First-principles data

[HSE06] 4H-SiC, vanadium substitutional on Si paired with a F substitutional on C (remark: F_C–V_Si(+4) may not be converged; shallow levels aren't counted): highest stable charge = 4 e
[r2SCAN] BaGeO3 (P6_3/mmc, hexagonal): calculated least direct gap = 4.52 eV
[HSE06 + SOC] Ca3TeS2 (P-3m1, trigonal): undoped Seebeck coefficient (900 K) = -324 μV/K
[r2SCAN] Sc6RhBi2 (P-62m): unscreened plasma energy of free electrons = 1.91 eV, least unscreened plasma energy over polarisations = 1.37 eV, lowest plasmon = 14.12 eV, sunlight absorbed by an opaque piece = 52 %, daylight through a 10 nm film = 38 %, width of hyperbolic range = 0.00 eV
[LDA] Na5InO4 (Pmmn, orthorhombic), (010) slab, thickness t = 11.4 Å: surface ionization energy = 3.95 eV
[r2SCAN] VO(AsO4) (Pnma), (001) surface, ending in 2 O (out of VO2) over V (out of VO2), O, As, 4 O, As, O, VO2 and VO2: surface energy = 0.58 J/m2
[r2SCAN + SOC] K2BaCd2O4 (C2/m, monoclinic): valence spin splitting = 0.00 meV, valence spin splitting coefficient α = 0.00 eV Å, conduction spin splitting = 0.00 meV, conduction spin splitting coefficient α = 0.00 eV Å
[r2SCAN+rVV10] cubic CoSi(111)/cubic Na2Se(111) interface: shortest distance across = 2.42 Å, interface dipole = 2.07 eV